In<sub>2</sub>GaNaI<sub>6</sub> [R-3] by DFT-PBEsol → lowest zone-center optical phonon frequency (negative if imaginary) 38.92 cm^-1
CaMg<sub>2</sub>P<sub>2</sub>O<sub>8</sub> [P-3], at 300 K by DFT-r2SCAN → C<sub>V</sub> per unit volume 2.04 MJ/(m³ K)